First-principles data

compound  space group  functional  result
ScMoO₄  Pbcn  r2SCANh  unit cell volume 274.1 Å³; number of atoms in the cell 24
Ti₂VRu  P4/mmm  DFT (r2SCAN)  unit cell volume 60.36 Å³; number of formula units Z 1
PtB (platinum monoboride)  P6₃/mmc  DFT (r2SCAN)  unit cell volume (Z = 2) 44.00 Å³
W₂Si  I4/mcm  DFT (r2SCAN)  unit cell volume 172.9 Å³; number of atoms in the cell 12
HfFe5  F-43m  hybrid DFT (HSE06)  unit cell volume 332.7 Å³; number of atoms in the cell 24
CsK2F3  P-3m1  N12  unit cell volume (6 atoms) 128.3 Å³; volume per atom 21.38 Å³
LiTa2N3  P63/mcm  DFT (r2SCAN)  unit cell volume 241.9 Å³; number of atoms in the cell 24
In₄AlGaP₄As₂  Cm  DFT (PBE)  unit cell volume (Z = 2) 609.9 Å³
CdSn₄Te₅  I4  vdW-DF  unit cell volume (20 atoms) 718.1 Å³; volume per atom 35.90 Å³
YTaRu₄Sn₂  P4/mmm  DFT (r2SCAN)  unit cell volume (Z = 1) 134.2 Å³; volume per atom 16.77 Å³
rhombohedral cuprous ferrite  -  r2SCAN+U  unit cell volume (hexagonal axes, Z = 3) 137.5 Å³; volume per atom 11.46 Å³
BaTeSe₂  P4mm  DFT (PBEsol)  unit cell volume (4 atoms) 121.4 Å³
SrAu₂CuGe  Imm2  rVV10  unit cell volume (Z = 2) 221.3 Å³
ordered Cs₀.₅K₀.₅Cl  Cmcm  DFT (r2SCAN)  unit cell volume (16 atoms) 573.3 Å³; volume per atom 35.83 Å³
C15 ScNi₂  -  HSE06+D3  unit cell volume 308.4 Å³; number of atoms in the cell 24; volume per atom 12.85 Å³
AuGa₃  Pm3̄n  DFT (r2SCAN)  unit cell volume (Z = 2) 141.2 Å³